First-principles data

[DFT-r2SCAN] Ir4RhNi (space group P4/mmm): states at the Fermi level per eV per atom of its element (Ni 3d) = 0.93, states at the Fermi level per eV per atom of its element (Rh 4d) = 0.85, states at the Fermi level per eV per atom of its element (Ir 5d) = 0.91
[DFT-r2SCAN] Ca2IrCuAl4 (space group Amm2): plasma frequency = 4.16 eV, rms Fermi velocity = 5.88 ×10⁵ m/s, resistivity times mean free path = 17.7 ×10⁻¹⁶ Ω m², lowest plasma frequency = 3.44 eV, highest plasma frequency = 5.04 eV, resistivity times mean free path along best axis = 12.8 ×10⁻¹⁶ Ω m²
[DFT-r2SCAN] α-sodium disulfide: mean longitudinal polar phonon = 30 meV
[r²SCAN + spin-orbit coupling] C16H16N2O10Zn (space group P1), electrons: Seebeck coefficient at 300 K (doping 1e+18 per cm³) = -618 μV/K, Seebeck coefficient at 300 K (doping 1e+19 per cm³) = -420 μV/K, Seebeck coefficient at 300 K (doping 1e+20 per cm³) = -228 μV/K, Seebeck coefficient at 300 K (doping 1e+21 per cm³) = -65 μV/K
[r²SCAN+rVV10] C6H12Li2O12S2 (space group P-1): field gradient Vzz (Li) = -0.046 ×10²¹ V/m², field gradient's asymmetry (Li) = 0.44, quadrupole coupling size (Li) = 0.045 MHz, highest NQR line (Li) = 0.023 MHz, field gradient Vzz (S) = -1.47 ×10²¹ V/m², field gradient's asymmetry (S) = 0.31
[DFT-r2SCAN] Li2Sm2Ge3 (space group Cmcm): elastic constant (C44) = 45.2 GPa, elastic constant (C55) = 70.1 GPa, elastic constant (C66) = 55.6 GPa
[r²SCAN+rVV10 shifted to the HSE06 gap] C11H13N2O5PZn (space group P21): refractive index at 589 nm (at 27° from a) = 1.69, refractive index at 589 nm (along b) = 1.74, refractive index at 589 nm (at 36° from c) = 1.87
[r²SCAN shifted to the HSE06 gap] samarium oxyfluoride (space group Pnma) (remark: 4f levels left out): onset of direct absorption at 1 per μm = 7.00 eV, calculated onset above band gap = 0.28 eV, onset of direct absorption at 10 per μm = 7.20 eV, direct absorption at 589 nm = 0.00 per μm, efficiency of an ideal solar cell 0.5 μm thick by direct absorption = 0.0 %
[DFT-r2SCAN] Rh6CaSb3As (space group P-6m2), Mössbauer signal from 121Sb nuclei: isomer shift against InSb (Sb) = 1.91 mm/s, quadrupole coupling (Sb) = 5.02 mm/s, field gradient Vzz (Sb) = 11.4 ×10²¹ V/m², field gradient's asymmetry (Sb) = 0.99
[HSE06 + spin-orbit coupling] Ca3ZnGe5O14 (space group P321), holes (remark: The holes are so heavy that they may hop rather than move in bands, which the calculation assumes): Seebeck coefficient at 600 K (doping 1e+18 per cm³) = 805 μV/K, Seebeck coefficient at 600 K (doping 1e+19 per cm³) = 606 μV/K, Seebeck coefficient at 600 K (doping 1e+20 per cm³) = 408 μV/K, Seebeck coefficient at 600 K (doping 1e+21 per cm³) = 204 μV/K
[r²SCAN+U+rVV10] VRb2Cl4 (space group I4/mmm): field gradient Vzz (Rb) = -0.78 ×10²¹ V/m², field gradient's asymmetry (Rb) = 0.00, quadrupole coupling size (Rb) = 2.52 MHz, highest NQR line (Rb) = 1.26 MHz, field gradient Vzz (V) = -1.25 ×10²¹ V/m², field gradient's asymmetry (V) = 0.00
[dielectric-dependent PBE0] amorphous Hf0.6Ti0.4O2 on 4H-SiC (remark: a learned potential made the glass): calculated insulator gap = 5.333 eV
[PET-MAD-S 1.6 (machine-learned potential)] Al3Cu2Ag3 (space group P3m1): bulk modulus = 102 GPa
[DFT (LDA)] HfCl2I2 (space group P2/c): volume = 30.8 Å³/atom
[r²SCAN+rVV10] BiNaRb2Cl6 (space group P21/c): quadrupole coupling size (Na) = 0.299 MHz, highest NQR line (Na) = 0.169 MHz, field gradient Vzz (Bi) = -1.57 ×10²¹ V/m², field gradient's asymmetry (Bi) = 0.68, quadrupole coupling size (Bi) = 16.0 MHz, highest NQR line (Bi) = 2.56 MHz
[HSE06 + spin-orbit coupling] barium ditelluride (space group I4/mcm): undoped conductivity over relaxation time (a, 600 K) = 0.00041 ×10¹⁸ per Ω m s, undoped conductivity over relaxation time (a, 900 K) = 0.024 ×10¹⁸ per Ω m s, undoped conductivity over relaxation time (c, 600 K) = 7.2e-05 ×10¹⁸ per Ω m s, undoped conductivity over relaxation time (c, 900 K) = 0.0037 ×10¹⁸ per Ω m s